Formula	Symmetry	System	Theory	Remark	Most positive stable charge state [e]	min. stable charge state [e]
2H-MoS2	No. 194	C-on-S substitution (C_S)	HSE06	shallow levels aren't counted	0	-2